Computed values

According to r²SCAN+DMFT at 600 K with a fixed double counting, paramagnetic, Cr<sub>3</sub>Fe<sub>3</sub>Si<sub>2</sub>P (No. 189) (double counting: fixed, bands: r2scan, kelvin: 600) has a paramagnet's gap by DMFT of 0.0 eV, a lasting local moment by DMFT of 1.53 μB and an instantaneous local moment by DMFT of 2.42 μB.